Calculated properties

hafnium zirconium nickel silicide HfZrNiSi₂ (space group C2/m)
functional: r²SCAN
resistivity times mean free path along worst axis: 23.1 ×10⁻¹⁶ Ω m²

intermetallic LaAuBi₂ (space group P4/nmm)
functional: r2SCAN+rVV10
resistivity times mean free path along worst axis: 38.5 ×10⁻¹⁶ Ω m²

intermetallic Y₃Pt₄Ga₇ (space group C2/m)
functional: r²SCAN
resistivity times mean free path along worst axis: 35.3 ×10⁻¹⁶ Ω m²

intermetallic CaMgZn (space group Pnma)
functional: r²SCAN
resistivity times mean free path along worst axis: 19.9 ×10⁻¹⁶ Ω m²